compound; space group; theory; result
HgZn4S5; R3m; PW91; "unit cell volume (hexagonal axes) 649.5 Å³; number of atoms in the cell 30"
Mg6SSe4Te; P3m1; DFT (PBEsol); cell volume (Z = 1) 319.4 Å³
WMoIrAl; Pmmm; r2SCAN+SOC; cell volume V (Z = 1) 59.33 Å³
antifluorite Rb2Se; -; PET-MAD-S 1.6 (machine-learned potential); "volume of the conventional unit cell (12 atoms) 518.9 Å³; volume per atom 43.24 Å³"
NaPt3B; P6/mmm; DFT (r2SCAN); unit cell volume (Z = 2) 147.8 Å³
MgZnO2; P3m1; DFT (PBEsol); "volume of the conventional unit cell 47.43 Å³; number of formula units Z 1; volume per atom 11.86 Å³"
LiBaSeF; P4/nmm; hybrid DFT (HSE06); "cell volume V 172.6 Å³; number of formula units Z 2"
NaSr3TaAs4; C2; DFT (PBE); "unit cell volume 1097 Å³; number of formula units Z 4"
NaScO2; I-42d; DFT (PBEsol); "unit cell volume 241.2 Å³; number of formula units Z 4"
Sr8SnPbO12; R-3; DFT (PBEsol); unit cell volume (hexagonal axes, 66 atoms) 1024 Å³
MgLaAlO4; I4mm; MACE-MPA-0 (machine-learned potential); unit cell volume (Z = 2) 175.8 Å³
CoNiGe2; Pmn2_1; DFT (r2SCAN); "conventional cell volume 104.5 Å³; number of formula units Z 2"
MgH4O2Cl2; C2/m; DFT (PBE); "cell volume 244.1 Å³; number of atoms in the cell 18; volume per atom 13.56 Å³"
CeVO3; Pm-3m; DFT (PBEsol); cell volume V (5 atoms) 55.37 Å³
Co2B3; P6_3/mmc; DFT (r2SCAN); "cell volume (Z = 2) 79.38 Å³; volume per atom 7.938 Å³"
TiMo8; I4/mmm; EAM (force field); "unit cell volume 284.0 Å³; number of formula units Z 2"
MnFeF5; P321; r2SCAN+U; "volume of the unit cell 244.7 Å³; number of formula units Z 2"
C10H10Cl3MnN2O; P-1; r2SCAN+rVV10; cell volume (Z = 2) 598.9 Å³
Cd3PbSeTe3; P3m1; r2SCAN0; cell volume V (8 atoms) 285.1 Å³
Ag4Al5; P-1; EAM (force field); volume of the conventional unit cell (9 atoms) 150.3 Å³
Fe5Al3B2; P4/mbm; DFT (r2SCAN); conventional cell volume (Z = 2) 214.8 Å³
NiTa2O6; P-1; r2SCAN+U; "volume of the conventional unit cell 335.3 Å³; number of atoms in the cell 27; volume per atom 12.42 Å³"
NaLiTa2O6; Cmmm; DFT (PBE); "cell volume V 238.9 Å³; number of formula units Z 2"
YTiO3F; C2/m; DFT (r2SCAN); "unit cell volume (Z = 4) 325.2 Å³; volume per atom 13.55 Å³"
PdAg; Pmma; PET-OMAD-S (machine-learned potential); "cell volume V 62.12 Å³; number of atoms in the cell 4"
Co3Al4; Cm; MEAM (force field); "unit cell volume (14 atoms) 181.0 Å³; volume per atom 12.93 Å³"
TiZnGa2; P42/mmc; DFT (r2SCAN); unit cell volume (Z = 2) 118.6 Å³
Cs3Na2SiAs3; C2/m; DFT (PBE); unit-cell volume (36 atoms) 1206 Å³
InGe2SCl; P3m1; vdW-DF3-opt2; "unit cell volume 131.0 Å³; number of formula units Z 1; volume per atom 26.20 Å³"
zinc-blende ZnSe; F-43m; PBE+D3(BJ); "unit cell volume (Z = 4) 181.2 Å³; volume per atom 22.65 Å³"
tetragonal double perovskite Sr2CdWO6; -; PBE0; "volume of the unit cell 272.2 Å³; number of atoms in the cell 20"
CaGaP; P4/nmm; r2SCAN+rVV10; "unit cell volume 138.4 Å³; number of atoms in the cell 6"